First-principles data

At the PET-MAD-S 1.6+D3(BJ) (machine-learned potential) level, LaClAt2 (#160) shows a lowest zone-center optical phonon frequency (negative if imaginary) of 44.47 1/cm. At the MACE-MPA-0 (machine-learned potential) level, CuPd2 (#139) shows a lowest zone-center optical phonon frequency (negative if imaginary) of 116.4 1/cm. According to PET-OMat-S (machine-learned potential), Ga2B4As3Sb3 (#156) has a lowest zone-center optical phonon frequency (negative if imaginary) of 44.26 1/cm. At the PET-OMAD-S (machine-learned potential) level, Hf2TaC2 (R-3m) shows a lowest zone-center optical phonon frequency (negative if imaginary) of 107.3 1/cm.